Pb2Bi2Se2S3 (P-3m1, #164) by r2SCAN+rVV10 → volume 27.2 Å³/atom
BaZn2GaGe (I-4m2, #119), with the lattice vectors of BaAu2GaGe by r2SCAN → density of states within about 0.2 eV of the Fermi level 0.407 states/eV per atom, Drude plasma energy (mean over directions) 4.284 eV, Drude plasma energy (in the basal plane) 4.452 eV, Drude plasma energy (along c) 3.927 eV, resistivity times mean free path, ρλ (mean over directions) 18.14 10⁻¹⁶ Ω m², resistivity times mean free path, ρλ (in the basal plane) 16.73 10⁻¹⁶ Ω m²
K3ScP2 (Ibam), at 600 K by r2SCAN+rVV10 → median free path (heat carriers) 4.1 nm, median speed (heat carriers) 2.1 km/s, median lifetime (heat carriers) 2.1 ps
La2Al (Pnma, #62) by r2SCAN → states at the Fermi level per eV per atom of its element (La 5d) 0.78, states at the Fermi level per eV per atom of its element (La 4f) 0.097, states at the Fermi level per eV per atom of its element (Al 3p) 0.32
V8Cr (I4/mmm, #139) by r2SCAN → formation energy 0.01 eV/atom
MnFePtGa (Imm2, #44) by r2SCAN with spin–orbit coupling → orbital moments (spins along a, Pt) 0.016 μB, orbital moments (spins along b, Pt) 0.013 μB
cubic spinel ZnIn2S4, sulfur antisite on the zinc site by r2SCAN with HSE06 band edges (remark: further charges may be stable) → unpaired electrons (charge +2) 0.00, unpaired electrons (charge +1) 1, unpaired electrons (charge 0) 0.00, unpaired electrons (charge -1) 1, unpaired electrons (charge -2) 0.00
Zn2VO4 (C2/m, #12), (100) surface, 5.1 Å slab by PET-OMat-S (machine-learned potential) → surface energy 0.52 J/m2
Y6Cu2S (P21/c, #14) by r2SCAN → states at the Fermi level per eV per atom of its element (Y 4d) 0.95, states at the Fermi level per eV per atom of its element (Cu 3d) 0.077, states at the Fermi level per eV per atom of its element (S 3p) 0.037
Ba3Ag4Au2 (C2/m) by r2SCAN → shear modulus 17.3 GPa, Young's modulus 45.6 GPa, Poisson ratio 0.32, density 7.82 g/cm³, hydrostatic bulk modulus 38.6 GPa, universal anisotropy index 0.37
InAlTe3 (Cc) by r2SCAN → electronic permittivity by r2SCAN 8.24
In4Co (I4/mmm, #139) by HSE12s → lowest optical phonon at the zone centre (negative if imaginary) 20.05 cm⁻¹
Pt6Zn5In (Immm, #71) by r2SCAN → elastic constant (C44) 72.2 GPa, elastic constant (C55) 107 GPa, elastic constant (C66) 77.6 GPa
CuMn2O4 (P21/c) by r2SCAN+U → formation energy -1.65 eV/atom
FeBPO4(OH)2 (P3221, #154) by r2SCAN+U → electrons per atom (filled shells, P 3p) 1.1, band centre from the valence band top (filled shells, P 3p) -7.49 eV, electrons per atom (filled shells, O 2p) 5.0, band centre from the valence band top (filled shells, O 2p) -5.27 eV
NaGeCl3 (P21/c, #14) by r2SCAN+rVV10 → calculated least direct gap 3.81 eV
TiPtZn (P4mm, #99) by r2SCAN+rVV10 → formation energy -0.65 eV/atom
α-ZnSO4, (100) surface, top layer O, then S and 3 O, from the bulk band edges by r2SCAN → surface ionization energy 9.97 eV
Ho2CdGe2 (P4/mbm, #127) by r2SCAN → shear modulus 54.3 GPa, Young's modulus 134 GPa, Poisson ratio 0.23, density 8.94 g/cm³, hydrostatic bulk modulus 83.6 GPa, universal anisotropy index 0.67
Sr3Rh4Sb4 (I-43m, #217) by r2SCAN → permittivity at 633 nm (ε1) 2.7, permittivity at 633 nm (ε2) 12
fcc Cu(100)/tetragonal PbTiO3(100) interface by r2SCAN+rVV10 → shortest distance across 2.04 Å, interface dipole 0.920 eV
Ac5Ta2O12 (C2/m, #12) by r2SCAN → electron density of states mass 10 m_e, effective density of conduction states at 300 K 8.1e+20 per cm³, distance to the next conduction band of its spin 0.31 eV, hole mass 14 m_e, hole density of states mass 13 m_e, effective density of valence states at 300 K 1.2e+21 per cm³
Sr5SnTe6 (C2/m, #12) by r2SCAN+rVV10 → nearest neighbours (Sn–Te) 3.25 Å, nearest neighbours (Sr–Te) 3.31 Å
NaIn(SeO3)2 (Pnma) by r2SCAN → field gradient Vzz (Na) -0.34 ×10²¹ V/m², field gradient's asymmetry (Na) 0.33, quadrupole coupling size (Na) 0.849 MHz, highest NQR line (Na) 0.432 MHz, field gradient Vzz (In) -2.72 ×10²¹ V/m², field gradient's asymmetry (In) 0.58
FeRhGa2 (I4/mmm) by r2SCAN → density 9.31 g/cm³, energy above competing phases 108 meV/atom, cohesive energy 4.30 eV/atom, states at Fermi level 0.28 per eV per atom
BiMnTeO6 (P21/c, #14) by r2SCAN+U → sizes of spin moments (with spin-orbit coupling, Mn) 3.32 μB
C16H11N3PtS4 (P-1, #2) by r2SCAN+rVV10 → mean Bader charge (Pt) 0.53 e, mean Bader charge (C) 0.12 e, mean Bader charge (N) -1.24 e, mean Bader charge (S) 0.05 e
rhombohedral MoS2(0001) with a cubic Si(100) overlayer by r2SCAN+rVV10 with HSE06 band edges → valence offset (film less substrate) 0.25 eV, conduction offset (film less substrate) -0.04 eV
ordered MgSn0.5Ge0.5O3 (C2/m, #12) by DD-r2SCANH → calculated smallest direct gap 5.596 eV
CsTlTe2 (I4/mcm, #140) by r2SCAN+rVV10 shifted to the HSE06 gap → refractive index at 589 nm (across c) 3.94, refractive index at 589 nm (along c) 4.23
PdAu2Bi2 (C2/m, #12) by r2SCAN → unscreened plasma energy of free electrons 4.78 eV, least unscreened plasma energy over polarisations 4.26 eV, lowest plasmon 10.49 eV, plasmonic quality −ε1/ε2 at 633 nm 0.54, sunlight absorbed by an opaque piece 30 %, daylight through a 10 nm film 19 %
Sr3Pt4Al4 (I-43m) by r2SCAN → wavelength (dip in reflectance) 440 nm, reflectance (dip in reflectance) 42 %